DFT results

compound; symmetry; case; theory; remark; result
Cu2RhSe2S; C2/m; -; r2SCAN; -; formation enthalpy -0.3 eV per atom
MgGa2F6; C2/c; (31-1) surface, ending in half a plane of F over F, half a plane of F and F, from the bulk band edges; HSE06; -; surface electron affinity (EA) 3.5 eV
RbNdW2O8; C2/c; -; HSE06; 4f levels left out; theoretical VBM–CBM gap 5.3 eV
Na4Ni2Si23; P4_2/mmc; -; HSE06; -; net magnetization 0.0 Bohr magnetons per atom
Y2PdGe; Amm2; -; r2SCAN; -; net magnetization 0.0 Bohr magnetons per atom
Rh2ZnSi; P4/mmm; -; r2SCAN; -; "reflectivity at 450 nm 46 %; reflectivity at 550 nm 47 %; reflectivity at 633 nm 51 %; reflectivity at 650 nm 52 %"
ordered In0.25Al0.75Sb; P-43m; V(Sb) defect, optimal growth conditions for forming the defect; r²SCAN+rVV10 with HSE06 band edges; further charges may be stable; energy of defect formation with the Fermi level at the gap centre 2.87 eV
CaSnN2; R-3m; -; r2SCAN; without LO-TO splitting; top zone-centre optical mode 580 cm⁻¹